PdPt2S6 (No. 14), temperature: 300, bands: hse06, carriers: holes, doping: 19
functional: strained cells' stresses (r²SCAN+rVV10)
longitudinal modulus, as AMSET was given it: 86 GPa

Li6MgO4 (No. 166), temperature: 300, bands: hse06, carriers: holes, doping: 19
functional: strained cells' stresses (r²SCAN)
longitudinal modulus, as AMSET was given it: 211 GPa

GeP2 (No. 62), temperature: 300, bands: hse06, carriers: holes, doping: 19
functional: strained cells' stresses (r²SCAN)
longitudinal modulus, as AMSET was given it: 45 GPa

I-AuBr, temperature: 300, carriers: electrons, doping: 19
functional: strained cells' stresses (r²SCAN+D4)
longitudinal modulus, as AMSET was given it: 21 GPa

K6MgO4 (No. 186)
functional: strained cells' stresses (r²SCAN)
longitudinal modulus, as AMSET was given it: 66 GPa

Se2Zr (No. 164)
functional: strained cells' stresses (r²SCAN+rVV10)
longitudinal modulus, as AMSET was given it: 66 GPa

GeI2Sc2 (No. 166)
functional: strained cells' stresses (r²SCAN+rVV10)
longitudinal modulus, as AMSET was given it: 56 GPa

AsBaCdI (No. 164), temperature: 300, bands: hse06, carriers: electrons, doping: 19
functional: strained cells' stresses (r²SCAN+rVV10)
longitudinal modulus, as AMSET was given it: 42 GPa

BaAl2Te4 (I422), temperature: 300, carriers: electrons, doping: 19
functional: strained cells' stresses (r²SCAN+rVV10)
longitudinal modulus, as AMSET was given it: 50 GPa

TlNbCl6 (R-3), temperature: 300, bands: hse06, carriers: holes, doping: 19
functional: strained cells' stresses (r²SCAN+rVV10)
longitudinal modulus, as AMSET was given it: 32 GPa

O2SSm2 (No. 164)
functional: strained cells' stresses (PBEsol)
longitudinal modulus, as AMSET was given it: 208 GPa